DFT-HSE06 gives the point defect Pb<sub>In</sub> in InO<sub>4</sub>P (space group I4<sub>1</sub>/amd) (1 in 8) a computed widest gap near the Fermi level of 2.228 eV, a computed gap between filled and empty levels of 1.067 eV, a net spin moment of the cell of 1 μB and a largest spin moment on one atom of 0.321 μB. As measured, undoped InO4P (orthorhombic, Cmcm) has a band gap of 4.5 eV.

DFT-r2SCAN predicts that B<sub>3</sub>Ir<sub>7</sub>Zn<sub>5</sub> (space group Pmma) has a shear modulus of 94.7 GPa, a Young's modulus of 251 GPa, a Poisson ratio of 0.33, a density of 15.2 g/cm³, a hydrostatic bulk modulus of 241 GPa and a universal anisotropy index of 0.26.

DFT-r2SCAN gives AlB<sub>8</sub>Nb<sub>2</sub>Zr (space group P6/mmm) (remark: metallic, and in good metals electrons carry most of the heat) a bulk over shear modulus of 1.40, a longitudinal sound speed of 9.03 km/s, a transverse sound speed of 5.46 km/s, a mean sound speed of 6.04 km/s, a Debye temperature of 854 K and a minimum lattice thermal conductivity of 2.5 W/(m K).

r²SCAN with HSE06 band edges gives the point defect Mn<sub>i</sub> in zinc-blende Ge<sub>0.5</sub>Si<sub>0.5</sub> a unpaired electrons (charge +2) of 5, a unpaired electrons (charge +1) of 4 and a unpaired electrons (charge 0) of 3.

r²SCAN+rVV10 gives amorphous lanthanum hafnium lead tellurium oxide (Hf/(La+Hf+Pb+Te) = 0.31, Pb/(La+Hf+Pb+Te) = 0.05, Te/(La+Hf+Pb+Te) = 0.05) (remark: a learned potential made the glass) a harmonic heat capacity (100 K) of 0.151 J/(g K), a harmonic heat capacity (150 K) of 0.211 J/(g K), a harmonic heat capacity (200 K) of 0.253 J/(g K), a harmonic heat capacity (250 K) of 0.282 J/(g K), a harmonic heat capacity (300 K) of 0.302 J/(g K) and a harmonic heat capacity (400 K) of 0.326 J/(g K).

DFT-r2SCAN gives YIr2Al2 (space group P4/nmm) a mean Bader charge (Y) of 1.86 e, a mean Bader charge (Ir) of -2.88 e and a mean Bader charge (Al) of 1.96 e.

DFT (LDA) predicts that CoGe<sub>2</sub>V (space group P4/nmm) has a density of states within about 0.2 eV of the Fermi level of 0.742 states/eV per atom.

r²SCAN+rVV10 with HSE06 band edges predicts that R-3m GaGeTe(0001) on R-3m Tl2O(0001) has a valence offset (film less substrate) of 0.434 eV and a conduction offset (film less substrate) of 0.275 eV.

DFT-r2SCAN predicts that a (01-12) slab of Ca<sub>3</sub>S<sub>8</sub>ScY<sub>3</sub> (space group R-3m) (outermost layer CaYScS<sub>4</sub>, subsurface S) has a work function of 2.85 eV.

LAK predicts that GaMgRu (space group Pmmm) has a volume of 18.7 Å³/atom.

DFT-HSE06 gives the point defect La<sub>Ba</sub> in cubic BaO<sub>3</sub>Sn (remark: further charges may be stable) a transition level above valence band (+1/0) of 2.51 eV and a transition level below conduction band (+1/0) of 0.00 eV.

DFT-r2SCAN predicts that Ba<sub>4</sub>Bi<sub>3</sub>F<sub>17</sub> (space group P1) has a bulk modulus of 70 GPa.

MS2 gives stibnite (S<sub>3</sub>Sb<sub>2</sub>) a longitudinal speed of sound of 3.19 km/s, a transverse speed of sound of 1.90 km/s and a Debye temperature of 203 K. When it is measured, the Debye temperature is 310 K (orthorhombic).

r²SCAN+rVV10 with HSE06 band edges gives the point defect Pm<sub>Cd</sub> in AsCdPSn (space group I2<sub>1</sub>2<sub>1</sub>2<sub>1</sub>) (in the growth that favours it most) a formation energy with Fermi level in mid gap of 1.57 eV.

r²SCAN+D3(BJ) predicts that Al<sub>8</sub>CaCdO<sub>14</sub> (space group C2) (-0.75% uniaxial strain along [010]) has a mean electronic relative permittivity of 2.777 and a long-wavelength refractive index (mean over directions) of 1.666.

r²SCAN with HSE06 band edges gives the point defect Sr<sub>Rb</sub> in F<sub>5</sub>HfRb (space group Cmce) (in the growth that favours it most) (remark: further charges may be stable) a formation energy with Fermi level at valence band top (charge +1) of -5.99 eV and a formation energy with Fermi level at valence band top (charge 0) of 1.32 eV.

DFT-r2SCAN gives Ba<sub>24</sub>Nb<sub>15</sub>O<sub>64</sub>Se (space group R3m) (remark: the magnetic order is undecided) a magnetic moment of 0.01 μB/atom.

r²SCAN + spin-orbit coupling gives electrons in HfS2 (space group Fd-3m) (remark: The undoped crystal's own electrons and holes change the coefficient by 10 μV/K or more up to 10¹⁸ per cm³ at 900 K, and the second set's often at heavier doping and lower temperature too. Those values hang on the gap, and on giving electrons and holes the same relaxation time. r2SCAN usually makes a gap too narrow. HSE06 gives these bands a gap of 1.37 eV) a Seebeck coefficient at 300 K (doping 1e+18 per cm³) of -420 μV/K, a Seebeck coefficient at 300 K (doping 1e+19 per cm³) of -229 μV/K, a Seebeck coefficient at 300 K (doping 1e+20 per cm³) of -80 μV/K and a Seebeck coefficient at 300 K (doping 1e+21 per cm³) of -25 μV/K.

vdW-DF predicts that IrRu<sub>5</sub> (space group Cmmm) (on the lattice of Fe5Ir) has a density of states within about 0.2 eV of the Fermi level of 1.409 states/eV per atom.

DFT-r2SCAN gives LaMg3Ga2 (space group Immm) an interband ε2 (0.5 eV) of 42, an interband ε2 (0.75 eV) of 35, an interband ε2 (1 eV) of 35, an interband ε2 (1.25 eV) of 37, an interband ε2 (1.5 eV) of 37 and an interband ε2 (2 eV) of 31.

DFT (LDA) gives PbZrP2O8 (space group C2/m) a computed band gap of 4.00 eV.

HSE06 + spin-orbit coupling gives the junction between GeSn (Sn fraction 0.03125) and SiGe (Ge fraction 0.5) grown on Ge(001) an electron barrier from the first layer into the second of -0.304 eV, a hole barrier from the first layer into the second of 0.358 eV, a computed first layer's gap of 0.614 eV and a computed second layer's gap of 0.668 eV.

DFT-r2SCAN predicts that Ba3Mg2Zn4 (space group C2/m) (remark: metallic, and in good metals electrons carry most of the heat) has a bulk over shear modulus of 2.95, a longitudinal sound speed of 2.88 km/s, a transverse sound speed of 1.39 km/s, a mean sound speed of 1.56 km/s, a Debye temperature of 149 K and a minimum lattice thermal conductivity of 0.32 W/(m K).

DFT-r2SCAN predicts that V2Co3Al (space group Cmmm) has a computed band gap of 0.00 eV.

Boltzmann equation in r²SCAN+U, with Cd's mass set to 40.1 gives CdCu<sub>2</sub>O<sub>4</sub> (space group I4<sub>1</sub>/a) (temperature: 300, mass of: Cd, mass: 40.1) a share of the lattice thermal conductivity that is tunnelling between modes at 300 K by the Boltzmann equation in r2SCAN+U, with one element's mass changed of 3.40 %, a share of the heat-carrying phonons' scattering that is by four-phonon collisions at 300 K by the Boltzmann equation in r2SCAN+U, with one element's mass changed of 5.0 %, a free path beyond which half of the heat is carried at 300 K by the Boltzmann equation in r2SCAN+U, with one element's mass changed of 41.3 nm, a lattice thermal conductivity along a at 300 K by the Boltzmann equation in r2SCAN+U, with one element's mass changed of 10.75 W/(m K), a lattice thermal conductivity along b at 300 K by the Boltzmann equation in r2SCAN+U, with one element's mass changed of 10.75 W/(m K) and a lattice thermal conductivity along c at 300 K by the Boltzmann equation in r2SCAN+U, with one element's mass changed of 14.23 W/(m K).

DFT-r2SCAN predicts that AgAlGe<sub>2</sub>La (space group I-4m2) has a density of states within about 0.2 eV of the Fermi level of 0.346 states/eV per atom.

r²SCAN+rVV10 gives C<sub>5</sub>H<sub>4</sub>N<sub>2</sub>O<sub>4</sub>Zn (space group P2<sub>1</sub>/c) an elastic constant (C11) of 64.1 GPa, an elastic constant (C12) of 32.9 GPa, an elastic constant (C13) of 14.2 GPa, an elastic constant (C22) of 59.9 GPa, an elastic constant (C23) of 19.1 GPa and an elastic constant (C33) of 49.8 GPa.

r²SCAN+rVV10 gives Cl<sub>6</sub>ISb (space group P-1) a mean Bader basin volume (Sb) of 12.6 Å³, a mean Bader basin volume (I) of 40.2 Å³ and a mean Bader basin volume (Cl) of 30.5 Å³.

DFT-HSE06 gives NiO<sub>6</sub>PtSr<sub>2</sub> (space group Cm) a computed band gap of 0.81 eV.

HSE06 + spin-orbit coupling predicts that electrons in ordered MgSe<sub>0.75</sub>S<sub>0.25</sub> (space group R3m) has a Seebeck coefficient at 900 K (doping 1e+18 per cm³) of -449 μV/K, a Seebeck coefficient at 900 K (doping 1e+19 per cm³) of -256 μV/K and a Seebeck coefficient at 900 K (doping 1e+20 per cm³) of -106 μV/K.

r²SCAN shifted to the HSE06 gap predicts that CO<sub>8</sub>Rb<sub>3</sub>V (space group Cm) has a refractive index at 589 nm (nearly perpendicular to the bc plane) of 1.68, a refractive index at 589 nm (along b) of 1.69 and a refractive index at 589 nm (at 4° from c) of 1.72.

DFT-r2SCAN gives CmPdCuSi2 (space group I-4m2) a states at the Fermi level per eV per atom of its element (Cm 6d) of 0.45, a states at the Fermi level per eV per atom of its element (Cm 5f) of 0.10, a states at the Fermi level per eV per atom of its element (Pd 4d) of 0.20, a states at the Fermi level per eV per atom of its element (Cu 3d) of 0.12 and a states at the Fermi level per eV per atom of its element (Si 3p) of 0.28.